Computed values

trigonal F9 Ga1 Sc2 [P3̄m1, No. 164] by r²SCAN => effective mass of electrons in the (001) plane 4.6 mₑ, electron effective mass along [001] 30 mₑ
monoclinic C₄H₃ClO₄ [P2₁/c, No. 14] by r2SCAN+rVV10 => conduction-band effective mass at 2° from [101] 5.5 mₑ, electron effective mass in a direction tilted 27 degrees from the a axis 11 mₑ, effective mass of electrons along the crystallographic b axis 14 mₑ